Compound & Symmetry & Theory & Result \\
\hline
GaGeSi$_{2}$N$_{5}$ & Cm & r²SCAN & cell volume (Z = 2) 182.2 Å³; volume per atom 10.12 Å³ \\
BiP3O4F4 & P1 & r²SCAN+D3(BJ) & unit cell volume 184.7 Å³; number of atoms in the cell 12; volume per atom 15.39 Å³ \\
H$_{6}$O$_{2}$ICl & R3m & PBEsol+D3(BJ) & unit-cell volume (hexagonal axes) 392.7 Å³; number of formula units Z 3; volume per atom 13.09 Å³ \\
ordered FeAl$_{1.5}$Ga$_{0.5}$ & C2 & r²SCAN & conventional cell volume 150.7 Å³; number of atoms in the cell 12; volume per atom 12.55 Å³ \\
Ge3Se2S & P-1 & r²SCAN+rVV10 & unit cell volume (Z = 2) 275.5 Å³ \\
Zr2Ga & I4/mcm & MACE-MPA-0 (a learned potential that was trained on PBE), at its own relaxed structure and not DFT's & conventional cell volume 244.1 Å³; number of formula units Z 4 \\
cesium thallium trichloride & Pm$\bar{3}$m & optB86b-vdW & unit-cell volume 165.6 Å³; number of formula units Z 1; volume per atom 33.11 Å³ \\
ordered Sn$_{0.25}$Ge$_{0.5}$Si$_{0.25}$O$_{2}$ & P3 & SevenNet-0 (machine-learned potential) & unit cell volume 228.8 Å³; number of atoms in the cell 12 \\
ScBiFe$_{2}$O$_{6}$ & P4/mmm & GGA-PBEsol & volume of the unit cell 104.1 Å³; number of atoms in the cell 10; volume per atom 10.41 Å³ \\
Zr8Cr & I4/mmm & r²SCAN+rVV10 & cell volume (Z = 2) 387.5 Å³ \\
BaAs & C2/m & SG4 & unit-cell volume (8 atoms) 254.2 Å³ \\
Zr2CrTi2Mn & Cmcm & PET-OMat-S (machine-learned potential) & unit-cell volume (24 atoms) 400.8 Å³; volume per atom 16.70 Å³ \\
ZB gallium(III) arsenide & - & N12 & unit-cell volume 180.2 Å³; number of atoms in the cell 8 \\
praseodymium sesquioxide & P$\bar{4}$m2 & r²SCAN & unit cell volume 91.90 Å³; number of atoms in the cell 5 \\
ordered Cs$_{2}$AuSb$_{0.5}$P$_{0.5}$ & Amm2 & GGA-PBEsol & conventional cell volume 593.6 Å³; number of atoms in the cell 16; volume per atom 37.10 Å³ \\
chalcopyrite CuBS$_{2}$ & - & vdW-DF-cx & unit cell volume (16 atoms) 223.7 Å³ \\